formula & space group & theory & elastic constant C44 [GPa] & Poisson's ratio (Hill average) & longitudinal speed of sound in a polycrystal [km/s] & transverse speed of sound in a polycrystal [km/s] & elastic Debye temperature [K] \\
\hline
NbRu2Al & P4/mmm & SevenNet-0 (machine-learned potential) & 49.86 & 0.397 & 5.741 & 2.372 & 325.9 \\